intermetallic BaIn (Cmcm) / rev-vdW-DF2 / unit cell volume (Z = 4) 314.7 Å³
SbTaC<sub>2</sub> (P3m1) / PET-MAD-S 1.6 (machine-learned potential) / unit cell volume 136.3 Å³ / number of atoms in the cell 8
ordered Bi<sub>2</sub>S<sub>0.5</sub>Se<sub>2.5</sub> (C2/m) / PBE+D3(BJ) / unit cell volume 554.3 Å³ / number of atoms in the cell 20
antiperovskite Cu<sub>4</sub>N (Pm-3m) / PBEsol / unit cell volume (5 atoms) 54.77 Å³ / volume per atom 10.96 Å³